compound, symmetry, method, H-site Vzz [×10²¹ V/m²], ηQ(H), absolute value of eQV_zz/h at the hydrogen nucleus [MHz], highest H NQR frequency [MHz]
V₃O₇(OH), "P2₁/m, monoclinic", r2SCAN+rVV10, 4.02, 0.05, 0.278, 0.212